Calculated properties

Zr$_{6}$Cu$_{5}$Al (Immm) / DFT (r2SCAN) / zz component of the Al electric-field-gradient tensor in its principal axis system: -0.42 ×10²¹ V/m² / Al quadrupolar asymmetry parameter η$_{Q}$: 0.43 / magnitude of the Al quadrupole coupling constant: 1.50 MHz / max. NQR freq. (Al): 0.434 MHz
La$_{4}$FeAu (C2/c) / DFT (r2SCAN) / zz component of the Fe electric-field-gradient tensor in its principal axis system: 1.79 ×10²¹ V/m² / Fe quadrupolar asymmetry parameter η$_{Q}$: 0.42
AgSb2TeS3 (R-3m) / r2SCAN+rVV10 / zz component of the Ag electric-field-gradient tensor in its principal axis system: 12.9 ×10²¹ V/m² / Ag quadrupolar asymmetry parameter η$_{Q}$: 0.00 / zz component of the Te electric-field-gradient tensor in its principal axis system: 14.9 ×10²¹ V/m² / Te quadrupolar asymmetry parameter η$_{Q}$: 0.00 / zz component of the S electric-field-gradient tensor in its principal axis system: 1.12 ×10²¹ V/m² / S quadrupolar asymmetry parameter η$_{Q}$: 0.65
GaHf$_{4}$S$_{8}$ (R-3m) / DFT (r2SCAN) / zz component of the Ga electric-field-gradient tensor in its principal axis system: -1.11 ×10²¹ V/m² / Ga quadrupolar asymmetry parameter η$_{Q}$: 0.00 / magnitude of the Ga quadrupole coupling constant: 4.59 MHz / max. NQR freq. (Ga): 2.29 MHz
Ba$_{2}$SnAsP (P2$_{1}$/m) / r2SCAN+rVV10 / zz component of the P electric-field-gradient tensor in its principal axis system: -7.40 ×10²¹ V/m² / P quadrupolar asymmetry parameter η$_{Q}$: 0.84
Ag2NiCl4 (Cmmm) / r2SCAN+U / zz component of the Ag electric-field-gradient tensor in its principal axis system: -3.33 ×10²¹ V/m² / Ag quadrupolar asymmetry parameter η$_{Q}$: 0.08 / zz component of the Ni electric-field-gradient tensor in its principal axis system: -0.56 ×10²¹ V/m² / Ni quadrupolar asymmetry parameter η$_{Q}$: 0.48 / magnitude of the Ni quadrupole coupling constant: 2.21 MHz / max. NQR freq. (Ni): 1.15 MHz
HfTi$_{2}$AlN (P4/mmm) / DFT (r2SCAN) / zz component of the Hf electric-field-gradient tensor in its principal axis system: -27.2 ×10²¹ V/m² / Hf quadrupolar asymmetry parameter η$_{Q}$: 0.02 / magnitude of the Hf quadrupole coupling constant: 2216 MHz / max. NQR freq. (Hf): 475 MHz / zz component of the Ti electric-field-gradient tensor in its principal axis system: -9.23 ×10²¹ V/m² / Ti quadrupolar asymmetry parameter η$_{Q}$: 0.32
YHfCoAs2 (P63mc) / DFT (r2SCAN) / zz component of the Co electric-field-gradient tensor in its principal axis system: 0.81 ×10²¹ V/m² / Co quadrupolar asymmetry parameter η$_{Q}$: 0.00 / magnitude of the Co quadrupole coupling constant: 8.18 MHz / max. NQR freq. (Co): 1.75 MHz
ScVO$_{2}$Br$_{2}$ (Pmm2) / r2SCAN+U+rVV10 / zz component of the Sc electric-field-gradient tensor in its principal axis system: -3.73 ×10²¹ V/m² / Sc quadrupolar asymmetry parameter η$_{Q}$: 0.39 / magnitude of the Sc quadrupole coupling constant: 19.9 MHz / max. NQR freq. (Sc): 4.19 MHz / zz component of the V electric-field-gradient tensor in its principal axis system: -6.30 ×10²¹ V/m² / V quadrupolar asymmetry parameter η$_{Q}$: 0.56
Y6Pd2S (P21/c) / DFT (r2SCAN) / zz component of the S electric-field-gradient tensor in its principal axis system: -0.76 ×10²¹ V/m² / S quadrupolar asymmetry parameter η$_{Q}$: 0.47 / magnitude of the S quadrupole coupling constant: 1.28 MHz / max. NQR freq. (S): 0.663 MHz
Na$_{3}$ScPu$_{2}$S$_{6}$ (C2/m) / DFT (r2SCAN) / zz component of the Sc electric-field-gradient tensor in its principal axis system: -0.29 ×10²¹ V/m² / Sc quadrupolar asymmetry parameter η$_{Q}$: 0.46 / magnitude of the Sc quadrupole coupling constant: 1.52 MHz / max. NQR freq. (Sc): 0.319 MHz
Ti$_{2}$Sb (I4/mmm) / DFT (r2SCAN) / zz component of the Sb electric-field-gradient tensor in its principal axis system: -1.67 ×10²¹ V/m² / Sb quadrupolar asymmetry parameter η$_{Q}$: 0.30 / magnitude of the Sb quadrupole coupling constant: 21.9 MHz / max. NQR freq. (Sb): 6.45 MHz